With r²SCAN, we obtain for Sc2B3N5 in I-4m2 a volume per atom of 8.7 A^3/atom.
With r²SCAN, we obtain for orthorhombic WNb3Hf2N6 in Amm2 a volume per atom of 10.9 A^3/atom.
Calculations on MgRh2Al in P4/mmm with r²SCAN yield a volume per atom of 13.8 A^3/atom.
With SOGGA, we obtain for tetragonal Ga3CuSb2Te2 in P-4m2 a volume per atom of 27.4 A^3/atom.
With HSE, we obtain for trigonal Al3InAsSb3 in P3m1 a volume per atom of 29.0 A^3/atom.
Calculations on tetragonal Mn3La4Sb8 in I-42m with r2SCAN+rVV10 yield a volume per atom of 27.8 A^3/atom.
With r2SCAN+rVV10, we obtain for monoclinic Bi2LaCs3Te6 in C2/m a volume per atom of 41.3 A^3/atom.
With r²SCAN, we obtain for hexagonal PdCaGe in P-6m2 a volume per atom of 20.9 A^3/atom.
With r2SCAN+rVV10, we obtain for rhombohedral PaHSe2 in R3m a volume per atom of 21.6 A^3/atom.
With r2SCAN+rVV10, we obtain for triclinic AlGaMgTeSe3 in P1 a volume per atom of 26.8 A^3/atom.
With r2SCAN+rVV10, we obtain for tetragonal CaSr2Br6 in P42/mnm a volume per atom of 36.6 A^3/atom.
With r²SCAN, we obtain for trigonal ZrKRbF6 in P-31c a volume per atom of 20.6 A^3/atom.